{"formula": "ZrSiO4(110) [I41/amd]/W(110) [Im-3m]", "xc": "r2SCAN+rVV10", "remark": "this method missed its lab check", "optical dielectric constant of the film along the surface normal": 3.83}